Computed values

MnAu₄CuGa₂ [P4/mmm]
functional: GGA-PBEsol
remark: not the ground state
cell volume (Z = 1): 123.8 Å³

Ru₃Pd₂Ge₂Si₃ [Cmmm]
functional: MACE-MPA-0 (machine-learned potential)
cell volume V: 273.6 Å³
number of atoms in the cell: 20

TiGeO₄ [Pmn2₁]
functional: r²SCAN
cell volume V (12 atoms): 118.4 Å³

TlGeI₃ [R3m]
functional: r²SCAN
unit cell volume (hexagonal axes, Z = 3): 655.3 Å³
volume per atom: 43.68 Å³

Fe₂Pd₅ [C2/c]
functional: PET-OMat-S (machine-learned potential)
volume of the unit cell: 409.1 Å³
number of atoms in the cell: 28
volume per atom: 14.61 Å³

ZnIn2Te4 [C2]
functional: PET-MAD-S 1.6 (machine-learned potential)
unit cell volume: 478.4 Å³
number of atoms in the cell: 14

Ag₂AlBSe₄ [I4̄]
functional: GGA-PBEsol
unit cell volume: 341.1 Å³
number of atoms in the cell: 16

CsCO2N4 [P-1]
functional: r²SCAN
cell volume: 245.0 Å³
number of atoms in the cell: 16
volume per atom: 15.31 Å³

Al₂CS [R3m]
functional: MACE-MPA-0 (machine-learned potential)
volume of the conventional unit cell (hexagonal axes): 187.4 Å³
number of formula units Z: 3
volume per atom: 15.62 Å³

Ba3Zn2P4 [C2/m]
functional: PET-MAD-S 1.6 (machine-learned potential)
cell volume V (18 atoms): 462.2 Å³

ScPt₂Al [P6₃/mmc]
functional: r²SCAN
unit cell volume: 135.6 Å³
number of atoms in the cell: 8
volume per atom: 16.95 Å³

TaVC2 [P4/mmm]
functional: r²SCAN
cell volume V: 40.70 Å³
number of atoms in the cell: 4

Pd5ZnSe [P4/mmm]
functional: HSE
volume of the unit cell (Z = 1): 108.9 Å³

BiNi₉TeS₈ [P4/mmm]
functional: r²SCAN
volume of the conventional unit cell: 286.5 Å³
number of formula units Z: 1

wurtzite-derived BeSiN₂
functional: r²SCAN
cell volume (Z = 4): 133.6 Å³

BaAgP [P6̄m2]
functional: r²SCAN
conventional cell volume (3 atoms): 78.63 Å³
volume per atom: 26.21 Å³

Cs₂Ge₄O₉ [P2₁2₁2₁]
functional: r2SCAN0
unit cell volume (Z = 4): 994.2 Å³
volume per atom: 16.57 Å³

La2Mg2Ni15 [R-3m]
functional: r²SCAN
volume of the unit cell (hexagonal axes, 57 atoms): 755.8 Å³

Nb4CN3 [P-6m2]
functional: GGA-PBEsol
volume of the conventional unit cell: 86.17 Å³
number of atoms in the cell: 8

Nb₂N₃ [Fddd]
functional: r²SCAN
cell volume (Z = 16): 971.2 Å³
volume per atom: 12.14 Å³

ScIn₄GaN₆ [C2/m]
functional: GGA-PBEsol
unit cell volume (24 atoms): 283.8 Å³

La2RuInO6 [I4/m]
functional: GGA-PBEsol
unit cell volume (20 atoms): 258.8 Å³

α-B
functional: r2SCAN+D4
unit cell volume (hexagonal axes, 36 atoms): 257.9 Å³

V₃S₄ [C2/m]
functional: r²SCAN
unit-cell volume (Z = 2): 232.5 Å³

Hg₂Zn₃Se₄Te [R3m]
functional: SevenNet-l3i5 (machine-learned potential)
volume of the unit cell (hexagonal axes): 829.0 Å³
number of formula units Z: 3

Pt₂Au [P3̄m1]
functional: GGA-PBEsol
unit cell volume: 46.73 Å³
number of atoms in the cell: 3
volume per atom: 15.58 Å³

AgAl₄ [I4/mmm]
functional: EAM (force field)
cell volume V: 166.4 Å³
number of atoms in the cell: 10

Ti₂Ta₂Nb₂C₃ [C2/m]
functional: PET-MAD-S 1.6 (machine-learned potential)
remark: doubtful: it relaxed to a cell whose proportions differ from the given one's by over 8%
unit cell volume (18 atoms): 246.2 Å³

In₂AlP₃ [Imm2]
functional: r²SCAN
cell volume V (Z = 2): 286.1 Å³

GdCuSi [P6̄m2]
functional: r²SCAN
cell volume V (Z = 1): 57.72 Å³

NiCuSn₈ [C222]
functional: SevenNet-l3i5 (machine-learned potential)
conventional cell volume: 480.4 Å³
number of formula units Z: 2

SrLaBiS [R3m]
functional: r²SCAN
cell volume V (hexagonal axes): 391.5 Å³
number of atoms in the cell: 12
volume per atom: 32.63 Å³